| Compound | Space group | Method | Result |
|---|---|---|---|
| orthorhombic rubidium lutetium zinc sulfide (RbLuZnS3) | Cmcm | r2SCAN+rVV10 | unit cell volume (Z = 4) 584.2 Å³ |
| trigonal TiV3C2As2 | P3m1 | r²SCAN | unit cell volume 96.88 Å³; number of formula units Z 1 |
| hexagonal barium gallium germanide (BaGaGe) | P-6m2 | r²SCAN | unit cell volume (Z = 1) 83.10 Å³; volume per atom 27.70 Å³ |
| hexagonal Sr2Zn2GeSn | P-6m2 | r2SCAN+rVV10 | volume of the conventional unit cell 155.9 Å³; number of formula units Z 1; volume per atom 25.99 Å³ |
| cubic intermetallic Li2CaPb | Fm-3m | r2SCAN+rVV10 | unit cell volume (16 atoms) 337.6 Å³ |
| Ta2V | I4/mmm | PBEsol | conventional cell volume 96.55 Å³; number of atoms in the cell 6 |
| tetragonal intermetallic Zr2Ni3PdIn2 | P-4m2 | r²SCAN | unit cell volume 128.4 Å³; number of formula units Z 1 |
| KVO3·H2O | P21 | r²SCAN | unit cell volume 204.3 Å³; number of atoms in the cell 16; volume per atom 12.77 Å³ |